## In7GaP8 (F-43m)
r2SCAN meta-GGA results
r2SCAN+rVV10 band gap at 300 K: 0.89 eV